DFT results

Sr11Os4O24 (I41/a), osmium-189 Mössbauer spectra by DFT (r2SCAN) → average Mössbauer isomer shift with respect to the iridium-189 source -1.54 mm/s
HfOs2 (P63/mmc), osmium-189 Mössbauer spectra by DFT (r2SCAN) → average Mössbauer isomer shift with respect to the iridium-189 source -1.25 mm/s